DFT results

| formula | symmetry | method | remark | result |
|---|---|---|---|---|
| Ba2Mn2O5 | P4/mmm | r²SCAN | not the ground state | unit cell volume (9 atoms) 126.8 Å³ |
| RhIrAl2 | Fm-3m | r2SCAN+rVV10 | - | unit cell volume 212.4 Å³; number of formula units Z 4; volume per atom 13.28 Å³ |
| K5Ti3O6F5 | P21 | r2SCAN+rVV10 | - | unit cell volume 533.5 Å³; number of formula units Z 2 |
| Hf4Ni3Au | Pm | PET-OMat-S (machine-learned potential) | - | unit cell volume (Z = 1) 137.8 Å³; volume per atom 17.23 Å³ |
| Ta4C | Pm-3m | PBEsol | - | unit cell volume (5 atoms) 79.07 Å³ |
| Ba2Zn4InAl3 | P-4m2 | r²SCAN | - | unit cell volume 232.2 Å³; number of formula units Z 1; volume per atom 23.22 Å³ |
| Re3CuZn4 | Im-3m | PBEsol | - | unit cell volume (Z = 2) 213.4 Å³ |
| AlGa3NPAs2 | Cm | r2SCAN0 | - | unit cell volume 293.7 Å³; number of atoms in the cell 16 |
| CuTiSbS4 | P21/m | r2SCAN+rVV10 | - | unit cell volume (Z = 2) 294.3 Å³ |
| V6O13 | C2/m | rev-vdW-DF2 | - | unit cell volume (38 atoms) 434.3 Å³ |
| GeSi3 | Cm | SevenNet-l3i5 (machine-learned potential) | - | unit cell volume 508.4 Å³; number of formula units Z 6; volume per atom 21.18 Å³ |
| pyrochlore Bi2Ti2O7 | - | HSE06 | - | unit cell volume 1089 Å³; number of formula units Z 8; volume per atom 12.37 Å³ |
| HfPtNiZn | F-43m | r²SCAN | - | unit cell volume (16 atoms) 240.9 Å³ |
| FeCoB2 | Amm2 | PBEsol | - | unit cell volume (Z = 2) 61.03 Å³ |
| AgAsTeO6 | P-31c | r²SCAN | - | unit cell volume (18 atoms) 231.3 Å³ |
| Sr2AgAl | Amm2 | HSE06 | - | unit cell volume (8 atoms) 268.6 Å³ |
| SrCaMg4 | P63mc | PBEsol | - | unit cell volume 348.1 Å³; number of formula units Z 2 |
| B2 CoHf | Pm-3m | PBEsol | - | unit cell volume (Z = 1) 30.16 Å³ |
| NdB3O6 | Pbcn | r²SCAN | - | unit cell volume 972.8 Å³; number of formula units Z 8; volume per atom 12.16 Å³ |
| AuAg2In | I-4m2 | HSE06 | - | unit cell volume (8 atoms) 148.4 Å³ |
| wurtzite CdS | P63mc | LDA | - | unit cell volume (4 atoms) 97.72 Å³; volume per atom 24.43 Å³ |
| Ba2Ag5Zn5 | Pmmm | r²SCAN | - | unit cell volume 256.1 Å³; number of atoms in the cell 12 |
| La2ZnO4 | I4/mmm | r²SCAN | - | unit cell volume (14 atoms) 205.0 Å³ |
| NiAuIn2 | P2/m | PBE | - | unit cell volume 245.7 Å³; number of formula units Z 3 |
| loellingite FeAs2 | - | PET-MAD-S 1.6 (machine-learned potential) | - | unit cell volume 89.93 Å³; number of atoms in the cell 6 |
| Si3(NH3)Cl11N | P3 | r2SCAN+D4 | - | unit cell volume (19 atoms) 608.8 Å³ |
| TiCu3 | Pm-3m | PBEsol | - | unit cell volume (Z = 1) 51.37 Å³ |
| Mn3O5(OH) | Cm | r²SCAN | - | unit cell volume (20 atoms) 182.8 Å³ |
| L21 Ni2MnAl | - | r²SCAN | - | unit cell volume (Z = 4) 191.7 Å³ |
| Ga4AlB3P8 | Pmm2 | PET-OMat-S (machine-learned potential) | - | unit cell volume 274.1 Å³; number of atoms in the cell 16 |
| Pb4SSe3 | C2/m | HSE06 | - | unit cell volume 458.2 Å³; number of formula units Z 2 |
| K5NaS3 | P-62m | vdW-DF2 | - | unit cell volume 299.8 Å³; number of atoms in the cell 9 |